Computed values

Ca2InO3F in P4/nmm; r2SCAN; ΔE_hull 210 meV per atom; atomisation energy per atom 5.03 eV per atom; crystal density 4.28 g cm⁻³